Calculated properties

According to HSE06, trigonal RbNaPtH6 [No. 149] has a theoretical E_g (direct) of 5.42 eV, a theoretical E_g (with SOC) of 4.82 eV and a theoretical minimum vertical band gap in the presence of SOC of 5.36 eV. According to G0W0@r²SCAN, plus r²SCAN's shift by spin-orbit coupling, K4Nb2S11 [Pca21] (on the r2SCAN+rVV10 structure) has a theoretical E_g (direct) of 2.87 eV. At the r²SCAN+U level, monoclinic K3CuPd2F9 [No. 12] shows a theoretical E_g (direct) of 1.37 eV. At the HSE06 level, hexagonal TiF2 [No. 194] shows a theoretical E_g (direct) of 2.25 eV. At the HSE06 level, orthorhombic Tl2MnBr3Cl [No. 71] shows a theoretical E_g (direct) of 4.10 eV and a theoretical E_g (with SOC) of 3.79 eV. At the r2SCAN level, tetragonal ordered LiHf0.5Zr0.5ON [No. 123] shows a theoretical E_g (direct) of 0.14 eV and a theoretical E_g (with SOC) of 0.09 eV. According to HSE06, triclinic C26H30N12O8 [No. 2] has a theoretical E_g (direct) of 3.87 eV and a theoretical E_g (with SOC) of 3.85 eV. At the r²SCAN+rVV10 level, monoclinic ordered Rb1.5K0.5AgAs [No. 6] shows a theoretical E_g (direct) of 1.45 eV. At the HSE06 level, monoclinic Sr3(SeO3)2I2 [No. 5] shows a theoretical E_g (direct) of 5.31 eV, a theoretical E_g (with SOC) of 5.02 eV and a theoretical minimum vertical band gap in the presence of SOC of 5.15 eV. At the r2SCAN level, tetragonal Ba2TmO3F [No. 129] (remark: 4f levels left out) shows a theoretical E_g (direct) of 3.92 eV. According to r2SCAN, monoclinic PbPaVO5 [No. 15] has a theoretical E_g (direct) of 0.49 eV and a theoretical E_g (with SOC) of 0.31 eV. According to r2SCAN, orthorhombic ordered Cs1.5Na0.5Re3C3N3S4 [No. 53] has a theoretical E_g (direct) of 2.35 eV and a theoretical E_g (with SOC) of 2.20 eV.